DFT results

PBEsol run on MoTiGe (space group Pnma) finished: cell volume V (Z = 4) = 185.8 Å³
HSE12s+SOC run on SnBa3S4 (space group Pmm2) finished: unit cell volume = 249.3 Å³, number of formula units Z = 1, volume per atom = 31.16 Å³
PET-OMAD-S+D3(BJ) (machine-learned potential) run on AlAu2BSe4 (space group I-4) finished: volume of the unit cell (16 atoms) = 327.7 Å³
r2SCAN run on GaCo5B2 (space group Immm) finished: volume of the unit cell (16 atoms) = 157.8 Å³